Q: What does r²SCAN shifted to the HSE06 gap give for ordered Mg<sub>0.5</sub>Hg<sub>0.5</sub>S (Cm)?
A: The refractive index at long wavelengths is 2.33, the electronic permittivity is 5.42, the refractive index at 589 nm is 2.63, the birefringence at long wavelengths is 0.031, the birefringence at 589 nm is 0.170 and the onset of direct absorption at 1 per μm is 2.07 eV.

Q: What does DFT-HSE06 give for F-43m BeTe(110) on P-4m2 Ga2AsP(112) [zincblende (110)], fit 2 (remark: not checked against measurements)?
A: The valence offset (film less substrate) is 0.07 eV and the conduction offset (film less substrate) is 0.68 eV.

Task: estimate the HSE06 + spin-orbit coupling result for electrons in WO3 (Pm-3m).
Answer: highest power factor over relaxation time (300 K) 23 ×10¹⁰ W/(m K² s), highest power factor over relaxation time (600 K) 62 ×10¹⁰ W/(m K² s) and highest power factor over relaxation time (900 K) 100 ×10¹⁰ W/(m K² s)

Task: estimate the MN15 result for BaScSiF (P4/nmm).
Answer: computed band gap 2.78 eV

Task: estimate the DFT-r2SCAN result for Hf<sub>2</sub>TaVC<sub>4</sub> (I4/mmm).
Answer: density of states within about 0.2 eV of the Fermi level 0.393 states/eV per atom

Task: estimate the DFT-r2SCAN result for NbWSi (Pnma).
Answer: lowest optical phonon at the zone centre (negative if imaginary) 97.94 cm⁻¹

Task: estimate the SevenNet-0 (machine-learned potential) result for PbSnHgSe3 (Imm2).
Answer: formation energy -0.35 eV/atom

Task: estimate the r²SCAN+rVV10 result for the I4/mcm Ta<sub>2</sub>Si(101)/P6<sub>3</sub>/mmc MoTe<sub>2</sub>(0001) interface.
Answer: shortest distance across 2.78 Å and interface dipole -0.17 eV

Q: What does r²SCAN+rVV10 give for HgGeS (P3m1)?
A: The formation energy is -0.12 eV/atom.

Q: What does r²SCAN+rVV10 give for SnN2 (Pa-3)?
A: The density is 7.44 g/cm³, the energy above competing phases is 269 meV/atom and the cohesive energy is 4.09 eV/atom.

Q: What does r²SCAN + spin-orbit coupling give for holes in Ru2TiGe (Fm-3m) (remark: The undoped crystal's own electrons and holes change the coefficient by 10 μV/K or more up to 10¹⁹ per cm³ at 300 K, up to 10¹⁹ at 600 K and up to 10²⁰ at 900 K, and the second set's often at heavier doping and lower temperature too. Those values hang on the gap, and on giving electrons and holes the same relaxation time. HSE06 gives these bands a gap of 0.69 eV)?
A: The Seebeck coefficient at 300 K (doping 1e+18 per cm³) is 107 μV/K, the Seebeck coefficient at 300 K (doping 1e+19 per cm³) is 168 μV/K and the Seebeck coefficient at 300 K (doping 1e+20 per cm³) is 64 μV/K.

Q: What does r²SCAN with HSE06 band edges give for a Fe atom occupying a Ga lattice site in ordered In<sub>0.5</sub>Ga<sub>1.5</sub>O<sub>3</sub> (P-1) (Wyck. 2i, x/a = 0.42, y/b = 0.69, z/c = 0.82)?
A: The zero phonon line (electron capture at charge +1) is 2.48 eV, the relaxation energy (electron capture at charge +1) is 0.95 eV, the mean phonon energy (electron capture at charge +1) is 77 meV, the lower bound on the Huang Rhys factor (electron capture at charge +1) is 12.4 and the emission peak if radiative (electron capture at charge +1) is 1.53 eV.

Q: What does DFT-r2SCAN give for C<sub>10</sub>H<sub>8</sub>N<sub>2</sub>O (P-1)?
A: The r2SCAN gap without the coupling is 2.55 eV.

Q: What does r²SCAN+U+rVV10 give for VNCl<sub>4</sub> (P-1)?
A: The bulk over shear modulus is 1.95, the longitudinal sound speed is 3.07 km/s, the transverse sound speed is 1.70 km/s, the mean sound speed is 1.89 km/s, the Debye temperature is 200 K and the minimum lattice thermal conductivity is 0.45 W/(m K).

Q: What does DFT-r2SCAN give for BaCaEr<sub>6</sub>Co<sub>14</sub>Si<sub>14</sub> (Pmma) (remark: 4f moments left out)?
A: The net magnetic moment is 0.00 μB/atom.

Q: What does HSE06+D3 give for KPb<sub>2</sub>Cl<sub>5</sub> (P2<sub>1</sub>/c) (remark: it relaxed far from the starting structure; the highest polar mode's)?
A: The TO phonon at Γ is 223 cm⁻¹.

Task: estimate the r²SCAN+U result for Cs<sub>2</sub>Pu<sub>2</sub>F<sub>7</sub> (Cmmm).
Answer: states at the Fermi level per eV per atom of its element (Pu 6d) 0.067, states at the Fermi level per eV per atom of its element (Pu 5f) 3.18 and states at the Fermi level per eV per atom of its element (F 2p) 0.016

Q: What does r²SCAN + spin-orbit coupling give for YTiMnSi<sub>2</sub> (I-4m2)?
A: The magnetic anisotropy constant is 0.16 MJ/m³, the magnetic anisotropy energy is 0.089 meV per magnetic atom, the magnetic anisotropy field is 1.8 T, the magnetic hardness parameter is 1.98, the bound on the energy product is 10 kJ/m³ and the spin magnetisation is 0.23 T.

Q: What does SevenNet-0 (machine-learned potential) give for a neutral Hf-site vacancy (site 1 of 2) in ScHf<sub>2</sub>TaC<sub>4</sub> (P2/m) (supercell size: 32 atoms, reference: pure elements)?
A: The formation energy is 7.57 eV.

Task: estimate the PET-OMat-S (machine-learned potential) result for Au<sub>3</sub>Zn<sub>2</sub>Al (Cmmm) (pressurized to 7.5 GPa).
Answer: volume 15.4 Å³/atom

Task: estimate the optB88-vdW result for Y<sub>2</sub>Pt<sub>3</sub>Si (R-3m).
Answer: volume 18.3 Å³/atom

Task: estimate the r²SCAN+rVV10 result for In<sub>2</sub>(N<sub>2</sub>H<sub>6</sub>)F<sub>8</sub>·2H<sub>2</sub>O (P-1).
Answer: mean Bader basin volume (N) 11.7 Å³, mean Bader basin volume (H) 1.7 Å³, mean Bader basin volume (In) 10.7 Å³, mean Bader basin volume (O) 16.4 Å³ and mean Bader basin volume (F) 15.2 Å³

Q: What does DFT-r2SCAN give for interstitial H in Co2Be3Si (P4mm)?
A: The binding energy of one added H atom is -0.31 eV, the volume that one added H atom takes up is 3.0 Å³ and the change of the cell's net moment with one H atom added is 0.76 μB.

Q: What does DFT-HSE06 give for Tl2CaSe2 (R-3m)?
A: The computed band gap is 1.33 eV.

Task: estimate the DD-r²SCANH with spin-orbit coupling result for SbI<sub>3</sub>Br<sub>2</sub>Cl<sub>6</sub> (P-1).
Answer: computed band gap 2.44 eV

Task: estimate the DFT-r2SCAN result for Ba<sub>2</sub>PdGe<sub>2</sub> (C2/m).
Answer: permittivity at 633 nm (ε1) 1.9 and permittivity at 633 nm (ε2) 11

Q: What does DFT-PBEsol give for Ti<sub>3</sub>InO (Cmmm)?
A: The lowest optical phonon at the zone centre (negative if imaginary) is 66.15 cm⁻¹, the electron-phonon coupling constant λ is 0.337 and the electrons' mean free path at 300 K is 3.506 nm.

Task: estimate the r²SCAN shifted to the HSE06 gap result for BaZnGeO<sub>4</sub> (P6<sub>3</sub>).
Answer: onset of direct absorption at 1 per μm 4.94 eV, computed onset above band gap 0.13 eV, onset of direct absorption at 10 per μm 5.72 eV, direct absorption at 589 nm 0.00 per μm and efficiency of an ideal solar cell 0.5 μm thick by direct absorption 0.0 %

Q: What does DFT-r2SCAN give for YbSi<sub>3</sub> (I4/mmm)?
A: The resistivity times mean free path along worst axis is 18.3 ×10⁻¹⁶ Ω m².

Task: estimate the HSE06 + spin-orbit coupling result for valence-band holes in stillwellite-type CaBPO<sub>5</sub>.
Answer: highest power factor over relaxation time (300 K) 20 ×10¹⁰ W/(m K² s), highest power factor over relaxation time (600 K) 32 ×10¹⁰ W/(m K² s) and highest power factor over relaxation time (900 K) 38 ×10¹⁰ W/(m K² s)

Task: estimate the r²SCAN+U result for Y<sub>2</sub>NiMnO<sub>6</sub> (C2/m).
Answer: mean Bader charge (Y) 2.24 e, mean Bader charge (Ni) 1.34 e, mean Bader charge (Mn) 1.98 e and mean Bader charge (O) -1.30 e

Q: What does r²SCAN+U give for NaV<sub>2</sub>O<sub>4</sub> (Pmmn)?
A: The nearest neighbours (V–O) is 1.82 Å and the nearest neighbours (Na–O) is 2.37 Å.